Calculations on NbSe (P-6m2) with SOGGA yield a unit-cell volume of 34.17 Å³ and a number of formula units Z of 1.

With r2SCAN, we obtain for HfTaTi2Si4 (Pmm2) a unit-cell volume of 126.1 Å³ and a number of atoms in the cell of 8.

Calculations on ordered Ta0.5Nb1.5CN (Pmm2) with MACE-MPA-0 (machine-learned potential) yield a unit-cell volume of 88.57 Å³ and a number of atoms in the cell of 8.

With r²SCAN+rVV10, we obtain for SrCaZnSbAs (Cmc2_1) a unit-cell volume (20 atoms) of 545.6 Å³ and a volume per atom of 27.28 Å³.

With CHGNet 0.3.0+D3(BJ) (machine-learned potential), we obtain for HfSnSi2O8 (Pm) a unit-cell volume of 120.7 Å³, a number of formula units Z of 1 and a volume per atom of 10.06 Å³.

Calculations on TmNi2In (Fm-3m) with r2SCAN yield a unit-cell volume (16 atoms) of 259.2 Å³ and a volume per atom of 16.20 Å³.

Calculations on Na2CeHfSe4 (P2/m) with r²SCAN+rVV10 yield a unit-cell volume (Z = 1) of 195.9 Å³.

With PBEsol, we obtain for CdSnSSe (P4/mmm) a unit-cell volume (Z = 1) of 92.02 Å³ and a volume per atom of 23.01 Å³.

With PET-OMat-S (machine-learned potential), we obtain for TiVGe (P-62m) a unit-cell volume (9 atoms) of 137.5 Å³.

With HSE06, we obtain for ordered Cd0.2Hg0.6Mg0.2Se (C222_1) a unit-cell volume of 1150 Å³, a number of atoms in the cell of 40 and a volume per atom of 28.75 Å³.

Calculations on OsBeB3 (R3m) with PBE yield a unit-cell volume (hexagonal axes, Z = 3) of 128.4 Å³.

With r2SCAN, we obtain for HfZr2O3 (P-62c) a unit-cell volume of 152.4 Å³ and a number of atoms in the cell of 12.

Calculations on CdMnSeTe (I-4m2) with PBE (remark: not the ground state) yield a unit-cell volume of 982.6 Å³ and a number of formula units Z of 8.

Calculations on Cu2InAlSeS3 (P1) with r²SCAN+D3(BJ)-ATM yield a unit-cell volume (8 atoms) of 162.2 Å³.

Calculations on Mn5Si3-type Zr5Si3 (P6_3/mcm) with r²SCAN+D4 yield a unit-cell volume of 306.9 Å³ and a number of formula units Z of 2.

With r2SCAN, we obtain for Ba17Sr12 (R3m) a unit-cell volume (hexagonal axes, Z = 3) of 5638 Å³ and a volume per atom of 64.81 Å³.